First-principles data

Within PBEsol, Y2MnPt3Si4 (P-4m2) is found to have a conventional cell volume of 164.0 Å³ and a number of formula units Z of 1.

Within r2SCAN+rVV10, La2HCl3 (C2/m) is found to have a volume of the conventional unit cell of 612.7 Å³, a number of formula units Z of 4 and a volume per atom of 25.53 Å³.